Within r2SCAN, tetragonal CaLaAlO4 in I4mm, no. 107 is found to have a total spin moment of 0.00 μB per formula unit.
orthorhombic FePd2Pt in Fmmm, no. 69 was studied in r2SCAN (remark: another spin order may be lower), where its magnetic moment equals 4.25 μB/formula unit.